{"compound": "monoclinic thulium phosphide (TmP5)", "space_group": "No. 11", "method": "r2SCAN", "electron Frohlich coupling": 0.202, "electron polaron binding [meV]": 4.9, "electron polaron mass [m_e]": 0.49, "hole Frohlich coupling": 0.230, "hole polaron binding [meV]": 5.5, "hole polaron mass [m_e]": 0.67}
{"compound": "Bi2O3", "space_group": "P-421c", "method": "r2SCAN", "electron Frohlich coupling": 1.56, "electron polaron binding [meV]": 72, "electron polaron mass [m_e]": 0.47, "hole Frohlich coupling": 5.64, "mean longitudinal polar phonon [meV]": 45}
{"compound": "monoclinic silver cadmium aluminum telluride (AgCdAlTe3)", "space_group": "No. 8", "method": "r2SCAN+rVV10 and r2SCAN", "electron Frohlich coupling": 0.274, "electron polaron binding [meV]": 6.4, "electron polaron mass [m_e]": 0.14, "hole Frohlich coupling": 0.755, "hole polaron binding [meV]": 18, "mean longitudinal polar phonon [meV]": 23}
{"compound": "chalcopyrite MgSiP2", "space_group": "No. 122", "method": "r2SCAN", "electron Frohlich coupling": 0.287, "electron polaron binding [meV]": 16, "electron polaron mass [m_e]": 0.37, "hole Frohlich coupling": 0.326, "hole polaron binding [meV]": 18, "hole polaron mass [m_e]": 0.45}
{"compound": "hexagonal PrP3O9·3H2O", "space_group": "No. 174", "method": "r2SCAN", "electron Frohlich coupling": 2.77, "electron polaron binding [meV]": 173, "electron polaron mass [m_e]": 0.93, "mean longitudinal polar phonon [meV]": 60}
{"compound": "monoclinic calcium lanthanum aluminum oxide (CaLaAl3O7)", "space_group": "No. 4", "method": "r2SCAN", "electron Frohlich coupling": 2.78, "electron polaron binding [meV]": 166, "electron polaron mass [m_e]": 0.96, "hole Frohlich coupling": 10.2, "mean longitudinal polar phonon [meV]": 57}
{"compound": "tetragonal ordered Hg0.5Zn0.5S", "space_group": "No. 122", "method": "r2SCAN", "electron Frohlich coupling": 0.609, "electron polaron binding [meV]": 16, "electron polaron mass [m_e]": 0.13, "hole Frohlich coupling": 1.29, "hole polaron binding [meV]": 34, "mean longitudinal polar phonon [meV]": 25}
{"compound": "hexagonal W3MoTe2Se6", "space_group": "No. 187", "method": "r2SCAN+rVV10 and r2SCAN", "electron Frohlich coupling": 0.035, "electron polaron binding [meV]": 1.1, "electron polaron mass [m_e]": 0.52}
{"compound": "tetragonal barium gold fluoride (BaAu2F8)", "space_group": "No. 82", "method": "r2SCAN", "electron Frohlich coupling": 14.4, "mean longitudinal polar phonon [meV]": 23}
{"compound": "hexagonal calcium tin oxide (Ca2Sn3O8)", "space_group": "No. 186", "method": "r2SCAN", "electron Frohlich coupling": 1.57, "electron polaron binding [meV]": 107, "electron polaron mass [m_e]": 0.48, "mean longitudinal polar phonon [meV]": 67}
{"compound": "triclinic Cs2In2(Te4O10)(TeO3)2", "space_group": "No. 2", "method": "r2SCAN", "electron Frohlich coupling": 7.37, "hole Frohlich coupling": 6.36, "mean longitudinal polar phonon [meV]": 39}
{"compound": "triclinic AgC3O2N4H3", "space_group": "No. 2", "method": "r2SCAN+rVV10 and r2SCAN", "electron Frohlich coupling": 6.88, "mean longitudinal polar phonon [meV]": 21}